Simulation summary

With LDA+U, we obtain for CdI2-type nickel dioxide a unit cell volume of 27.45 Å³ and a number of atoms in the cell of 3.

With DFT-PBEsol, we obtain for Y2Ag2Ga3 (C2/m) a unit cell volume (14 atoms) of 273.6 Å³.

Calculations on Mo$_2$Se$_3$Te (P$\bar{6}$m2) with r²SCAN+D3(BJ) yield a unit cell volume of 258.7 Å³ and a number of atoms in the cell of 12.

With DFT-r2SCAN, we obtain for NiBe8B (R3m) a unit cell volume (hexagonal axes, 30 atoms) of 233.7 Å³ and a volume per atom of 7.790 Å³.

Calculations on L12 Mn3Pt (Pm-3m) with DFT-r2SCAN yield a unit cell volume (Z = 1) of 60.87 Å³ and a volume per atom of 15.22 Å³.

With DFT-PBEsol, we obtain for HfCoNiSi2 (I-4m2) a unit cell volume (10 atoms) of 130.9 Å³.

Calculations on Sr2CaMoO6 (Fm-3m) with DFT-r2SCAN yield a unit cell volume (40 atoms) of 564.7 Å³.

With MACE-MPA-0 (machine-learned potential), we obtain for Pd$_3$Ge$_4$ (C2/m) a unit cell volume (Z = 2) of 246.1 Å³.

With DFT-PBEsol, we obtain for Ti$_4$Ir$_2$Ru (P$\bar{1}$) a unit cell volume (14 atoms) of 202.6 Å³ and a volume per atom of 14.47 Å³.

With DFT-r2SCAN, we obtain for ZrPd$_2$ (I4/mmm) a unit cell volume of 103.0 Å³ and a number of formula units Z of 2.

With rMS-RPBEl, we obtain for VMoCr2C2 (Pm) a unit cell volume of 64.10 Å³ and a number of formula units Z of 1.

Calculations on LiZn$_3$B (P6/mmm) with DFT-PBE yield a unit cell volume (10 atoms) of 139.1 Å³.

Calculations on NaTl2LuF6 (Fm-3m) with DFT-r2SCAN yield a unit cell volume of 668.0 Å³ and a number of formula units Z of 4.

With DFT-PBEsol, we obtain for HfNb2N (P4/nmm) a unit cell volume (Z = 2) of 117.9 Å³.

Calculations on Y$_3$Co$_2$Sn$_7$ (Cmmm) with DFT-r2SCAN yield a unit cell volume of 550.8 Å³ and a number of formula units Z of 2.

Calculations on TiPdGe (P-62m) with mBEEF yield a unit cell volume of 137.6 Å³, a number of atoms in the cell of 9 and a volume per atom of 15.29 Å³.

Calculations on Ni$_3$In$_2$Sb (P6/mmm) with MACE-MPA-0 (machine-learned potential) yield a unit cell volume (Z = 1) of 105.1 Å³.

With DFT-HSE06, we obtain for ZnTeO$_4$ (P2/c) a unit cell volume of 134.6 Å³, a number of atoms in the cell of 12 and a volume per atom of 11.21 Å³.

With DFT-r2SCAN, we obtain for K$_3$Ba$_6$Bi$_2$SbO$_3$ (C2/m) a unit cell volume of 936.7 Å³ and a number of formula units Z of 2.

With DFT-PBEsol, we obtain for Pb2SnTiO6 (P4mm) a unit cell volume (10 atoms) of 131.7 Å³.

Calculations on Hf$_2$NiRh (P4/mmm) with r²SCAN-L yield a unit cell volume of 66.45 Å³ and a number of formula units Z of 1.

With r²SCAN+rVV10, we obtain for KH$_2$S$_3$ (P1) a unit cell volume (12 atoms) of 259.4 Å³.

With mBEEF, we obtain for RbCd4P2Bi (R-3m) a unit cell volume (hexagonal axes, 24 atoms) of 683.4 Å³ and a volume per atom of 28.48 Å³.

Calculations on ZrGe2C3 (Imm2) with DFT-r2SCAN yield a unit cell volume of 161.7 Å³ and a number of formula units Z of 2.

With vdW-DF2, we obtain for La2Ag3Zn (Cm) (remark: doubtful) a unit cell volume of 324.3 Å³, a number of atoms in the cell of 12 and a volume per atom of 27.03 Å³.

Calculations on MoGa2Al (I4/mmm) with TM yield a unit cell volume of 116.8 Å³, a number of atoms in the cell of 8 and a volume per atom of 14.60 Å³.

Calculations on Pd6SnSb2 (P-62m) with DFT-r2SCAN yield a unit cell volume of 154.5 Å³ and a number of atoms in the cell of 9.

Calculations on Cs$_2$InGaSe$_4$ (C2) with r²SCAN+D4 yield a unit cell volume of 572.3 Å³, a number of formula units Z of 2 and a volume per atom of 35.77 Å³.

Calculations on Sc2PtGa (P4/mmm) with MS-B86bl yield a unit cell volume of 73.89 Å³ and a number of formula units Z of 1.

Calculations on Pb$_2$SeTe (R$\bar{3}$m) with optB88-vdW yield a unit cell volume (hexagonal axes, 24 atoms) of 809.1 Å³.

Calculations on NaYbP$_2$S$_6$ (P$\bar{1}$) with vdW-DF2 yield a unit cell volume of 489.6 Å³ and a number of atoms in the cell of 20.

Calculations on Mn$_2$Rh$_3$Pt$_3$ (Pmmm) with DFT-r2SCAN yield a unit cell volume of 114.7 Å³, a number of atoms in the cell of 8 and a volume per atom of 14.34 Å³.